Computed values

ZrZn2In (P4/mmm) / DFT (r2SCAN) / Re(ε) at 633 nm 10 / ε″(633 nm) 14